First-principles data

Crystal	Symmetry	System	Functional	Electronic heat capacity coefficient γ [mJ/(mol K²)]	expt.
WC-type niobium nitride (NbN)	-	(10-10) plane strained biaxially by -2%	PBEsol+DMFT	0.420	unstrained NbN (phase not stated): Sommerfeld coefficient = 2.6 mJ/(mol K²) (low-temperature specific heat)
Cr3N2	-	film with its surfaces parallel to the (0001) planes, slab thickness of about 7 Å	PBEsol+DMFT	17.445	-
ReVSe4	Cm, #8	under 2 GPa	PBEsol+DMFT	5.232	-
NiPd2Sn2Co3	P-4m2, #115	-	PBEsol+DMFT	128.56	-
Co2Sc	P6_3/mmc, #194	-	PBEsol+DMFT	11.208	Co2Sc (Fd-3m): Sommerfeld coefficient = 18.39 mJ/(mol K²) (zero field, at 0 K, low-temperature heat capacity)
Ni3AuIn2	P6/mmm	-	PBEsol+DMFT	15.510	-
L10 NiCo	-	-	PBEsol+DMFT	40.70	-
LaRh2Si2N	I4/mmm	-	PBEsol+DMFT	4.956	-